Crystal  Space group  Theory  Result
Sb1 Te2 Ti2  R-3m  r2SCAN+rVV10  Ti 3d PDOS at E$_{F}$ (states/eV/Ti atom) 1.22; Sb 5s PDOS at E$_{F}$ (states/eV/Sb atom) 0.012; Sb 5p PDOS at E$_{F}$ (states/eV/Sb atom) 0.11; Te 5s PDOS at E$_{F}$ (states/eV/Te atom) 0.010; Te 5p PDOS at E$_{F}$ (states/eV/Te atom) 0.19
Cu2CdGeTe2Se2  Fmm2  r2SCAN+rVV10  Se 4p PDOS at E$_{F}$ (states/eV/Se atom) 0.004
PdZr2S4  Fd-3m  r²SCAN  Pd 4d PDOS at E$_{F}$ (states/eV/Pd atom) 0.28; Zr 4d PDOS at E$_{F}$ (states/eV/Zr atom) 0.18; S 3p PDOS at E$_{F}$ (states/eV/S atom) 0.058
Ga3 Rh1 Sr3  C2/m  r²SCAN  Sr 4d PDOS at E$_{F}$ (states/eV/Sr atom) 0.54; Rh 4d PDOS at E$_{F}$ (states/eV/Rh atom) 0.52; Ga 4s PDOS at E$_{F}$ (states/eV/Ga atom) 0.037; Ga 4p PDOS at E$_{F}$ (states/eV/Ga atom) 0.83
InGa2Al2  C2/m  r²SCAN  In 5s PDOS at E$_{F}$ (states/eV/In atom) 0.19; In 5p PDOS at E$_{F}$ (states/eV/In atom) 0.20; Ga 4s PDOS at E$_{F}$ (states/eV/Ga atom) 0.056; Ga 4p PDOS at E$_{F}$ (states/eV/Ga atom) 0.25; Al 3p PDOS at E$_{F}$ (states/eV/Al atom) 0.21
Al2 Cu1 Y1  Cmcm  r²SCAN  Y 4d PDOS at E$_{F}$ (states/eV/Y atom) 0.88; Cu 3d PDOS at E$_{F}$ (states/eV/Cu atom) 0.11; Al 3p PDOS at E$_{F}$ (states/eV/Al atom) 0.38
As2 Cu1 Np1  P4/nmm  r²SCAN  Np 6d PDOS at E$_{F}$ (states/eV/Np atom) 0.16; Np 5f PDOS at E$_{F}$ (states/eV/Np atom) 0.68; Cu 3d PDOS at E$_{F}$ (states/eV/Cu atom) 0.049; As 4s PDOS at E$_{F}$ (states/eV/As atom) 0.017; As 4p PDOS at E$_{F}$ (states/eV/As atom) 0.19
Ag3 Cl2 F6 Si1  C2/m  r²SCAN  Ag 4d PDOS at E$_{F}$ (states/eV/Ag atom) 0.63; Si 3p PDOS at E$_{F}$ (states/eV/Si atom) 0.003; Cl 3p PDOS at E$_{F}$ (states/eV/Cl atom) 0.65; F 2p PDOS at E$_{F}$ (states/eV/F atom) 0.048
Au2 Pd1 Sn4  R-3m  r²SCAN  Pd 4d PDOS at E$_{F}$ (states/eV/Pd atom) 0.32; Au 5d PDOS at E$_{F}$ (states/eV/Au atom) 0.13; Sn 5s PDOS at E$_{F}$ (states/eV/Sn atom) 0.12; Sn 5p PDOS at E$_{F}$ (states/eV/Sn atom) 0.43
C2 Pd1 Zr4  Cmcm  r²SCAN  Zr 4d PDOS at E$_{F}$ (states/eV/Zr atom) 0.64; Pd 4d PDOS at E$_{F}$ (states/eV/Pd atom) 0.21; C 2p PDOS at E$_{F}$ (states/eV/C atom) 0.11
Au5 Cu1  P-62m  r²SCAN  Cu 3d PDOS at E$_{F}$ (states/eV/Cu atom) 0.11; Au 5d PDOS at E$_{F}$ (states/eV/Au atom) 0.085
Ca3 Ni1 Si2  Pnma  r²SCAN  Ca 3d PDOS at E$_{F}$ (states/eV/Ca atom) 0.33; Ni 3d PDOS at E$_{F}$ (states/eV/Ni atom) 0.86; Si 3p PDOS at E$_{F}$ (states/eV/Si atom) 0.82
Al1 Co1 Ir1 Nb1  F-43m  r²SCAN  Nb 4d PDOS at E$_{F}$ (states/eV/Nb atom) 0.10; Co 3d PDOS at E$_{F}$ (states/eV/Co atom) 0.048; Ir 5d PDOS at E$_{F}$ (states/eV/Ir atom) 0.022; Al 3p PDOS at E$_{F}$ (states/eV/Al atom) 0.019
Hf1 Pd6 V1  P4/mmm  r²SCAN  Hf 5d PDOS at E$_{F}$ (states/eV/Hf atom) 0.22; V 3d PDOS at E$_{F}$ (states/eV/V atom) 0.98; Pd 4d PDOS at E$_{F}$ (states/eV/Pd atom) 0.091
Co5 Ga4 V1  P4/mmm  r²SCAN  V 3d PDOS at E$_{F}$ (states/eV/V atom) 1.09; Co 3d PDOS at E$_{F}$ (states/eV/Co atom) 0.51; Ga 4s PDOS at E$_{F}$ (states/eV/Ga atom) 0.018; Ga 4p PDOS at E$_{F}$ (states/eV/Ga atom) 0.14
Cr1 N1  I4/m  r²SCAN  Cr 3d PDOS at E$_{F}$ (states/eV/Cr atom) 0.78; N 2p PDOS at E$_{F}$ (states/eV/N atom) 0.11
Sc5 Sn1 Zn2  I4/mcm  r²SCAN  Sc 3d PDOS at E$_{F}$ (states/eV/Sc atom) 0.58; Zn 3d PDOS at E$_{F}$ (states/eV/Zn atom) 0.009; Sn 5s PDOS at E$_{F}$ (states/eV/Sn atom) 0.002; Sn 5p PDOS at E$_{F}$ (states/eV/Sn atom) 0.12
As2 Ba1 Cu1 Sn1  C2/m  r2SCAN+rVV10  Ba 5d PDOS at E$_{F}$ (states/eV/Ba atom) 0.19; Cu 3d PDOS at E$_{F}$ (states/eV/Cu atom) 0.28; Sn 5s PDOS at E$_{F}$ (states/eV/Sn atom) 0.091; Sn 5p PDOS at E$_{F}$ (states/eV/Sn atom) 0.13; As 4s PDOS at E$_{F}$ (states/eV/As atom) 0.014; As 4p PDOS at E$_{F}$ (states/eV/As atom) 0.66
Au1 Ba2 Ga4 Zn3  P-4m2  r²SCAN  Ba 5d PDOS at E$_{F}$ (states/eV/Ba atom) 0.67; Au 5d PDOS at E$_{F}$ (states/eV/Au atom) 0.13; Zn 3d PDOS at E$_{F}$ (states/eV/Zn atom) 0.014; Ga 4s PDOS at E$_{F}$ (states/eV/Ga atom) 0.052; Ga 4p PDOS at E$_{F}$ (states/eV/Ga atom) 0.61
In1 Pd5 Y2 Zn2  P4/mbm  r²SCAN  Y 4d PDOS at E$_{F}$ (states/eV/Y atom) 0.84; Pd 4d PDOS at E$_{F}$ (states/eV/Pd atom) 0.18; Zn 3d PDOS at E$_{F}$ (states/eV/Zn atom) 0.013; In 5s PDOS at E$_{F}$ (states/eV/In atom) 0.080; In 5p PDOS at E$_{F}$ (states/eV/In atom) 0.32
Y2GeSi  P21/m  r²SCAN  Y 4d PDOS at E$_{F}$ (states/eV/Y atom) 0.69; Ge 4s PDOS at E$_{F}$ (states/eV/Ge atom) 0.005; Ge 4p PDOS at E$_{F}$ (states/eV/Ge atom) 0.17; Si 3p PDOS at E$_{F}$ (states/eV/Si atom) 0.17
Au2 Ba4 In1  Cmmm  r²SCAN  Ba 5d PDOS at E$_{F}$ (states/eV/Ba atom) 0.94; Au 5d PDOS at E$_{F}$ (states/eV/Au atom) 0.050; In 5s PDOS at E$_{F}$ (states/eV/In atom) 0.031; In 5p PDOS at E$_{F}$ (states/eV/In atom) 1.09
Co6 Fe1 Pt1  C2/m  r²SCAN  Fe 3d PDOS at E$_{F}$ (states/eV/Fe atom) 0.60; Co 3d PDOS at E$_{F}$ (states/eV/Co atom) 0.78; Pt 5d PDOS at E$_{F}$ (states/eV/Pt atom) 0.39
Ca1 Cu2 Ge2  P4/nmm  r²SCAN  Ca 3d PDOS at E$_{F}$ (states/eV/Ca atom) 0.26; Cu 3d PDOS at E$_{F}$ (states/eV/Cu atom) 0.14; Ge 4s PDOS at E$_{F}$ (states/eV/Ge atom) 0.055; Ge 4p PDOS at E$_{F}$ (states/eV/Ge atom) 0.46